Computed values

r2SCAN+rVV10 predicts that monoclinic Sn3SbSe6 (No. 11) has an EFG V_zz (Sb) of 2.70 ×10²¹ V/m², a Sb-site field-gradient asymmetry parameter of 0.80, a modulus of the antimony nuclear quadrupole coupling e²Qq/h of 35.5 MHz and a max. NQR freq. (Sb) of 9.70 MHz.
DFT-r2SCAN gives tetragonal RbNa3SnO4 (No. 88) an EFG V_zz (Rb) of -3.97 ×10²¹ V/m², a Rb-site field-gradient asymmetry parameter of 0.92, a modulus of the rubidium nuclear quadrupole coupling e²Qq/h of 12.8 MHz, a max. NQR freq. (Rb) of 7.25 MHz, an EFG V_zz (Sn) of 3.92 ×10²¹ V/m² and a Sn-site field-gradient asymmetry parameter of 0.67.
r2SCAN+rVV10 predicts that trigonal NaAgReCl6 (No. 163) has an EFG V_zz (Re) of -0.66 ×10²¹ V/m², a Re-site field-gradient asymmetry parameter of 0.16, a modulus of the rhenium nuclear quadrupole coupling e²Qq/h of 31.0 MHz, a max. NQR freq. (Re) of 9.25 MHz, an EFG V_zz (Cl) of 15.8 ×10²¹ V/m² and a Cl-site field-gradient asymmetry parameter of 0.35.
DFT-r2SCAN gives cubic CuV2Se2S2 (No. 216) an EFG V_zz (V) of -0.89 ×10²¹ V/m², a V-site field-gradient asymmetry parameter of 0.00, a modulus of the vanadium nuclear quadrupole coupling e²Qq/h of 1.12 MHz, a max. NQR freq. (V) of 0.239 MHz, an EFG V_zz (Se) of 1.30 ×10²¹ V/m² and a Se-site field-gradient asymmetry parameter of 0.00.
DFT-r2SCAN gives tetragonal Mg3Pt12Sn (No. 123) an EFG V_zz (Sn) of 2.37 ×10²¹ V/m² and a Sn-site field-gradient asymmetry parameter of 0.00.
DFT-r2SCAN gives tetragonal CuZn2Ga8 (No. 123) an EFG V_zz (Cu) of -0.47 ×10²¹ V/m², a Cu-site field-gradient asymmetry parameter of 0.00, a modulus of the copper nuclear quadrupole coupling e²Qq/h of 2.51 MHz, a max. NQR freq. (Cu) of 1.25 MHz, an EFG V_zz (Zn) of 1.03 ×10²¹ V/m² and a Zn-site field-gradient asymmetry parameter of 0.00.
r2SCAN+U predicts that orthorhombic FeTe2O5 (No. 33) has an EFG V_zz (Fe) of 19.3 ×10²¹ V/m² and a Fe-site field-gradient asymmetry parameter of 0.55.
DFT-r2SCAN gives triclinic Y6AgSi2S14 (No. 1) an EFG V_zz (Ag) of -5.90 ×10²¹ V/m² and an Ag-site field-gradient asymmetry parameter of 0.29.
DFT-r2SCAN predicts that MgRhF5 (C2/c) has an EFG V_zz (Mg) of 1.54 ×10²¹ V/m², a Mg-site field-gradient asymmetry parameter of 0.05, a modulus of the magnesium nuclear quadrupole coupling e²Qq/h of 7.40 MHz, a max. NQR freq. (Mg) of 2.22 MHz, an EFG V_zz (Rh) of -7.01 ×10²¹ V/m² and a Rh-site field-gradient asymmetry parameter of 0.69.
DFT-r2SCAN predicts that monoclinic Mn2GaN (No. 12) has an EFG V_zz (Mn) of 1.19 ×10²¹ V/m², a Mn-site field-gradient asymmetry parameter of 0.03, a modulus of the manganese nuclear quadrupole coupling e²Qq/h of 9.51 MHz, a max. NQR freq. (Mn) of 2.85 MHz, an EFG V_zz (Ga) of -11.3 ×10²¹ V/m² and a Ga-site field-gradient asymmetry parameter of 0.16.
DFT-r2SCAN predicts that CaRhZnGe2 (I-4m2) has an EFG V_zz (Ca) of -0.20 ×10²¹ V/m², a Ca-site field-gradient asymmetry parameter of 0.00, a modulus of the calcium nuclear quadrupole coupling e²Qq/h of 0.198 MHz, a max. NQR freq. (Ca) of 0.042 MHz, an EFG V_zz (Rh) of -0.78 ×10²¹ V/m² and a Rh-site field-gradient asymmetry parameter of 0.00.
DFT-r2SCAN predicts that Mg4Rh2Cu (R-3m) has an EFG V_zz (Cu) of 1.02 ×10²¹ V/m², a Cu-site field-gradient asymmetry parameter of 0.00, a modulus of the copper nuclear quadrupole coupling e²Qq/h of 5.40 MHz and a max. NQR freq. (Cu) of 2.70 MHz.
r2SCAN+rVV10 predicts that orthorhombic CoNb4Te4 (No. 55) has an EFG V_zz (Co) of -1.53 ×10²¹ V/m², a Co-site field-gradient asymmetry parameter of 0.09, a modulus of the cobalt nuclear quadrupole coupling e²Qq/h of 15.5 MHz and a max. NQR freq. (Co) of 3.33 MHz.
DFT-r2SCAN predicts that hexagonal LaPd2Bi (No. 194) has an EFG V_zz (La) of -1.95 ×10²¹ V/m², a La-site field-gradient asymmetry parameter of 0.00, a modulus of the lanthanum nuclear quadrupole coupling e²Qq/h of 9.71 MHz, a max. NQR freq. (La) of 2.08 MHz, an EFG V_zz (Pd) of 2.18 ×10²¹ V/m² and a Pd-site field-gradient asymmetry parameter of 0.00.
DFT-r2SCAN gives TaNb2Ru3 (Pmma) an EFG V_zz (Ta) of 8.00 ×10²¹ V/m², a Ta-site field-gradient asymmetry parameter of 0.28, a modulus of the tantalum nuclear quadrupole coupling e²Qq/h of 613 MHz, a max. NQR freq. (Ta) of 130 MHz, an EFG V_zz (Nb) of -1.75 ×10²¹ V/m² and a Nb-site field-gradient asymmetry parameter of 0.06.
r2SCAN+rVV10 gives rhombohedral AuSn2Se (No. 166) an EFG V_zz (Sn) of 1.60 ×10²¹ V/m², a Sn-site field-gradient asymmetry parameter of 0.00, an EFG V_zz (Se) of 2.80 ×10²¹ V/m² and a Se-site field-gradient asymmetry parameter of 0.00.